SevenNet-0 (machine-learned potential) predicts that rhombohedral MgY2GeO6 [No. 148] has a volume of the unit cell (hexagonal axes, Z = 3) of 342.5 Å³. r²SCAN predicts that tetragonal MgGa2SnN4 [No. 121] has a volume of the unit cell (16 atoms) of 201.7 Å³. r2SCAN+U gives hexagonal PbNi6Mn2Te3O18 [No. 176] a volume of the unit cell of 662.4 Å³ and a number of formula units Z of 2. PBE0 predicts that ZrSiO4 [I41/amd] has a volume of the unit cell (Z = 4) of 261.1 Å³. OFR2 gives cubic Nb6InBi [No. 200] a volume of the unit cell of 148.9 Å³ and a number of atoms in the cell of 8. GGA-PBEsol predicts that W2BSi [P-6m2] has a volume of the unit cell of 51.42 Å³ and a number of atoms in the cell of 4. GGA-PBEsol predicts that tetragonal Nb3Tc4ZnSi [No. 107] has a volume of the unit cell of 267.3 Å³ and a number of atoms in the cell of 18. revTPSS gives orthorhombic Zr3BiN [No. 63] a volume of the unit cell (Z = 4) of 373.7 Å³ and a volume per atom of 18.68 Å³. r2SCAN+rVV10 predicts that rhombohedral ScCr2VO6 [No. 146] has a volume of the unit cell (hexagonal axes) of 304.8 Å³, a number of formula units Z of 3 and a volume per atom of 10.16 Å³. r²SCAN gives rhombohedral Na4GaRh3S8 [No. 166] a volume of the unit cell (hexagonal axes, 48 atoms) of 856.3 Å³. GGA-PBEsol gives tetragonal Ge3Si [No. 115] a volume of the unit cell of 87.94 Å³, a number of formula units Z of 1 and a volume per atom of 21.98 Å³. PET-OMat-S (machine-learned potential) predicts that orthorhombic Sc2Ni3Rh3B4 [No. 65] has a volume of the unit cell (Z = 2) of 280.6 Å³.